Simulation summary

compound	space group	functional	result
monoclinic ordered MgZr0.5Ti0.5N2	No. 10	DFT-HSE06	unit-cell volume (8 atoms) 84.36 Å³
AgAuCu12Ga2	Imm2	PET-MAD-S 1.6 (machine-learned potential)	unit-cell volume 404.5 Å³; number of formula units Z 2; volume per atom 12.64 Å³
Fe5Al	Cmmm	DFT-r2SCAN	unit-cell volume 144.1 Å³; number of formula units Z 2; volume per atom 12.01 Å³
ZnCdGe2P3As	P1	DFT-r2SCAN	unit-cell volume (8 atoms) 174.5 Å³
Fe3O2(BO3)	P2/m	r2SCAN+U	unit-cell volume (18 atoms) 180.4 Å³; volume per atom 10.02 Å³
hexagonal Bi2Ge3O9	No. 176	MS2	unit-cell volume (28 atoms) 419.7 Å³
Ta2MoN3	P-6m2	PET-OMAD-S (machine-learned potential)	unit-cell volume (Z = 1) 62.32 Å³
monoclinic K3Tl2AgBr6	No. 12	r2SCAN+rVV10	unit-cell volume 795.4 Å³; number of atoms in the cell 24; volume per atom 33.14 Å³